First-principles data

Crystal	Symmetry	Functional	Volume [Å3/atom]
AlAg3	Pm-3m	PET-OMAD-S (machine-learned potential)	16.2